Calculated properties

compound & space group & theory & result \\
\hline
AgMg2InS4 & Pmn21 & HSE06 & computed smallest direct band-gap energy Eg,dir 2.90 eV \\
C8H8N2S2 & P21/c & HSE06 & computed smallest direct band-gap energy Eg,dir 3.15 eV; computed band gap including spin-orbit coupling 3.15 eV \\
ordered PuBr0.5Cl2.5 & Pm & HSE06 & computed smallest direct band-gap energy Eg,dir 3.32 eV \\
β-SDU & - & HSE06 & computed smallest direct band-gap energy Eg,dir 3.72 eV \\
HgW2Se2S2 & P-3m1 & r2SCANh & computed smallest direct band-gap energy Eg,dir 1.14 eV; computed band gap including spin-orbit coupling 0.83 eV; calculated density 8.74 g/cc; E_hull (compound itself excluded from the hull) 23 meV per atom \\
Sn3Se7 & P1 & r2SCAN+rVV10 & computed smallest direct band-gap energy Eg,dir 0.38 eV \\
Na2CeTiCl8 & P2/m & HSE06 & computed smallest direct band-gap energy Eg,dir 3.04 eV \\
PtRu2O6 & P-3m1 & r²SCAN & computed smallest direct band-gap energy Eg,dir 0.16 eV; computed band gap including spin-orbit coupling 0.17 eV \\
C11H6ClN4O3Re & P-1 & HSE06 & computed smallest direct band-gap energy Eg,dir 2.25 eV; computed band gap including spin-orbit coupling 2.09 eV; computed minimum direct band gap with spin-orbit coupling 2.15 eV \\
ZrMo2O8 & C2/c & HSE06 & computed smallest direct band-gap energy Eg,dir 4.45 eV \\
ordered MgSe0.75S0.25 & Pm-3m & GW (G0W0 from r2SCAN) & computed smallest direct band-gap energy Eg,dir 3.73 eV; Z factor at the valence band edge 0.79; CBM quasiparticle weight Z 0.82; computed band gap including spin-orbit coupling 3.62 eV; computed minimum direct band gap with spin-orbit coupling 3.62 eV \\
CuCoAs2O7 & P1 & r2SCAN+U & computed smallest direct band-gap energy Eg,dir 1.13 eV \\